Simulation summary

Crystal; Symmetry; Case; Functional; Remark; E − E(R-3m order, 40% unlike pairs) [meV/atom]
GeBi2Te4; R-3m; R-3m chemical order, 20% hetero-pairs; PET-MAD-S 1.6 (machine-learned potential); doubtful: it includes the strain energy of another functional's geometry; 16.63